First-principles data

[r²SCAN] CdCs2Sn (space group Cmcm): unit cell volume = 749.0 Å³, number of formula units Z = 4
[PET-MAD-S 1.6 (machine-learned potential)] WSe3 (space group P6/mmm): unit cell volume = 375.2 Å³, number of formula units Z = 3, volume per atom = 31.27 Å³
[LDA] GeMg2N4Pb (space group Pmn21): unit cell volume (Z = 2) = 210.5 Å³, volume per atom = 13.16 Å³
[r2SCAN+U+rVV10] CrFe2I8 (space group Cm): unit cell volume (22 atoms) = 816.2 Å³